Simulation summary

Q: What does r2SCAN meta-GGA give for intermetallic Sc5Al (Cmmm)?
A: The electric field gradient V_zz at Al is 0.52 ×10²¹ V/m², the η of the EFG at Al is 0.83, the magnitude of the Al quadrupole coupling constant is 1.85 MHz and the highest pure quadrupole resonance frequency of aluminum is 0.503 MHz.

Task: estimate the r²SCAN+U result for MgZnMnSiO6 (Cmce).
Answer: electric field gradient V_zz at Si -0.40 ×10²¹ V/m² and η of the EFG at Si 0.02

Q: What does r2SCAN meta-GGA give for intermetallic Y2IrCu (P2_1/m)?
A: The electric field gradient V_zz at Cu is -3.82 ×10²¹ V/m², the η of the EFG at Cu is 0.97, the magnitude of the Cu quadrupole coupling constant is 20.3 MHz and the highest pure quadrupole resonance frequency of copper is 11.7 MHz.

Q: What does r2SCAN meta-GGA give for intermetallic MoIrPt2 (Pmm2)?
A: The electric field gradient V_zz at Mo is 4.50 ×10²¹ V/m², the magnitude of the Mo quadrupole coupling constant is 2.40 MHz and the highest pure quadrupole resonance frequency of molybdenum is 0.683 MHz.

Task: estimate the r²SCAN+rVV10 result for Na2UGeTe4 (P2/m).
Answer: electric field gradient V_zz at Ge 2.20 ×10²¹ V/m², η of the EFG at Ge 0.51, magnitude of the Ge quadrupole coupling constant 10.4 MHz and highest pure quadrupole resonance frequency of germanium 1.70 MHz

Task: estimate the r2SCAN meta-GGA result for intermetallic WCoNi (Imm2).
Answer: electric field gradient V_zz at W -3.74 ×10²¹ V/m², η of the EFG at W 0.49, electric field gradient V_zz at Co -7.47 ×10²¹ V/m², η of the EFG at Co 0.05, magnitude of the Co quadrupole coupling constant 75.8 MHz and highest pure quadrupole resonance frequency of cobalt 16.2 MHz

Q: What does r²SCAN+rVV10 give for Sr2GaO3Br (P4/nmm)?
A: The electric field gradient V_zz at Ga is 1.14 ×10²¹ V/m², the η of the EFG at Ga is 0.00, the magnitude of the Ga quadrupole coupling constant is 4.72 MHz, the highest pure quadrupole resonance frequency of gallium is 2.36 MHz, the electric field gradient V_zz at Br is 2.10 ×10²¹ V/m² and the η of the EFG at Br is 0.00.

Q: What does r²SCAN+rVV10 give for Cs3CaGe2Br9 (P-3m1)?
A: The electric field gradient V_zz at Ca is -0.041 ×10²¹ V/m², the η of the EFG at Ca is 0.00, the magnitude of the Ca quadrupole coupling constant is 0.040 MHz, the highest pure quadrupole resonance frequency of calcium is 0.009 MHz, the electric field gradient V_zz at Ge is 0.145 ×10²¹ V/m² and the η of the EFG at Ge is 0.00.

Task: estimate the r2SCAN meta-GGA result for GaTi4Se4S4 (F-43m).
Answer: electric field gradient V_zz at Ga 0.00 ×10²¹ V/m², electric field gradient V_zz at Ti 1.69 ×10²¹ V/m², η of the EFG at Ti 0.02, magnitude of the Ti quadrupole coupling constant 10.1 MHz, highest pure quadrupole resonance frequency of titanium 2.16 MHz and electric field gradient V_zz at Se 17.5 ×10²¹ V/m²

Task: estimate the r²SCAN+U result for V3O5F (Pmn2_1).
Answer: electric field gradient V_zz at F -8.06 ×10²¹ V/m² and η of the EFG at F 0.63

Q: What does r²SCAN+rVV10 give for Na2ScInI6 (R3)?
A: The electric field gradient V_zz at Sc is -0.011 ×10²¹ V/m², the η of the EFG at Sc is 0.00, the magnitude of the Sc quadrupole coupling constant is 0.056 MHz, the highest pure quadrupole resonance frequency of scandium is 0.012 MHz, the electric field gradient V_zz at In is 0.28 ×10²¹ V/m² and the η of the EFG at In is 0.00.

Task: estimate the r2SCAN meta-GGA result for the niobium iron boride NbFe2B (Cmcm).
Answer: electric field gradient V_zz at Nb 3.98 ×10²¹ V/m², η of the EFG at Nb 0.55, magnitude of the Nb quadrupole coupling constant 30.8 MHz, highest pure quadrupole resonance frequency of niobium 5.00 MHz, electric field gradient V_zz at Fe 1.80 ×10²¹ V/m² and η of the EFG at Fe 0.88

Task: estimate the r2SCAN meta-GGA result for CsPF6 (R-3m).
Answer: electric field gradient V_zz at F 18.9 ×10²¹ V/m² and η of the EFG at F 0.03

Task: estimate the r2SCAN meta-GGA result for Ti2BC (Cmcm).
Answer: electric field gradient V_zz at B -0.36 ×10²¹ V/m², η of the EFG at B 0.71, magnitude of the B quadrupole coupling constant 0.355 MHz, highest pure quadrupole resonance frequency of boron 0.192 MHz, electric field gradient V_zz at C -1.13 ×10²¹ V/m² and η of the EFG at C 0.19

Q: What does r2SCAN meta-GGA give for intermetallic TiPd6Al2 (C2/m)?
A: The electric field gradient V_zz at Ti is 1.82 ×10²¹ V/m², the η of the EFG at Ti is 0.26, the magnitude of the Ti quadrupole coupling constant is 10.9 MHz, the highest pure quadrupole resonance frequency of titanium is 2.31 MHz, the electric field gradient V_zz at Al is -0.68 ×10²¹ V/m² and the η of the EFG at Al is 0.01.

Task: estimate the r²SCAN+rVV10 result for intermetallic Mg2InBi2 (P2_1/m).
Answer: electric field gradient V_zz at In -7.35 ×10²¹ V/m², η of the EFG at In 0.65, magnitude of the In quadrupole coupling constant 137 MHz and highest pure quadrupole resonance frequency of indium 22.1 MHz

Task: estimate the r2SCAN meta-GGA result for intermetallic BaMgAu2Ga (I-4m2).
Answer: electric field gradient V_zz at Ba 4.27 ×10²¹ V/m², η of the EFG at Ba 0.00, magnitude of the Ba quadrupole coupling constant 24.4 MHz, highest pure quadrupole resonance frequency of barium 12.2 MHz, electric field gradient V_zz at Mg 0.36 ×10²¹ V/m² and η of the EFG at Mg 0.00

Q: What does r2SCAN meta-GGA give for intermetallic SrLa3Ir (Imma)?
A: The electric field gradient V_zz at Sr is 1.27 ×10²¹ V/m², the η of the EFG at Sr is 0.11, the magnitude of the Sr quadrupole coupling constant is 9.34 MHz and the highest pure quadrupole resonance frequency of strontium is 1.56 MHz.

Q: What does r²SCAN+U give for Cr2(PO4)Br (P2_1/c)?
A: The electric field gradient V_zz at P is -2.86 ×10²¹ V/m², the η of the EFG at P is 0.18, the electric field gradient V_zz at Br is -12.6 ×10²¹ V/m², the η of the EFG at Br is 0.96, the magnitude of the Br quadrupole coupling constant is 94.1 MHz and the highest pure quadrupole resonance frequency of bromine is 53.8 MHz.

Task: estimate the r2SCAN meta-GGA result for intermetallic Mg4AuZn (I422).
Answer: electric field gradient V_zz at Mg 1.29 ×10²¹ V/m², η of the EFG at Mg 0.87, magnitude of the Mg quadrupole coupling constant 6.23 MHz, highest pure quadrupole resonance frequency of magnesium 1.68 MHz, electric field gradient V_zz at Zn -4.10 ×10²¹ V/m² and η of the EFG at Zn 0.00

Task: estimate the r2SCAN meta-GGA result for Sc3Ag2Al7 (R-3m).
Answer: electric field gradient V_zz at Ag -1.96 ×10²¹ V/m² and η of the EFG at Ag 0.00

Q: What does r2SCAN meta-GGA give for Mg3Ni2IrIn3 (P-62m)?
A: The electric field gradient V_zz at Mg is -1.49 ×10²¹ V/m², the η of the EFG at Mg is 0.64, the magnitude of the Mg quadrupole coupling constant is 7.15 MHz, the highest pure quadrupole resonance frequency of magnesium is 2.01 MHz, the electric field gradient V_zz at Ni is 1.72 ×10²¹ V/m² and the η of the EFG at Ni is 0.00.

Task: estimate the r²SCAN+U result for Mn2ZrSnO6 (R3).
Answer: electric field gradient V_zz at Zr 1.70 ×10²¹ V/m², η of the EFG at Zr 0.00, magnitude of the Zr quadrupole coupling constant 7.25 MHz, highest pure quadrupole resonance frequency of zirconium 2.17 MHz, electric field gradient V_zz at Sn 1.55 ×10²¹ V/m² and η of the EFG at Sn 0.00

Task: estimate the r2SCAN meta-GGA result for intermetallic Yb3Ag2Al7 (R-3m).
Answer: electric field gradient V_zz at Ag -3.67 ×10²¹ V/m² and η of the EFG at Ag 0.00